Calculated properties

| Crystal | Symmetry | Theory | Mean imaginary dielectric constant ε₂ due to interband transitions at wavelengths of 800 to 2500 nm |
|---|---|---|---|
| AgFe₄Zr₅ | P4/mmm | r²SCAN | 44 |
| Au2CuAl | Cm | r²SCAN | 25 |
| YbGa2Ge3 | Cmc21 | r²SCAN | 12 |
| MoNb₂B₂ | P4/mbm | r²SCAN | 45 |